DFT results

ZnMg3Si2O8 [Cm] by rigid-ion Morse (force field) => unit cell volume 254.7 Å³, number of formula units Z 2, volume per atom 9.095 Å³
Fe6LiNa2F18 [P321] by PBE+U => unit cell volume 329.4 Å³, number of atoms in the cell 27
PbTaSe2 [P-6m2] by PET-MAD-S 1.6 (machine-learned potential) => unit cell volume (4 atoms) 99.23 Å³
Cu2O5S [C2/m] by r²SCAN => unit cell volume (32 atoms) 381.1 Å³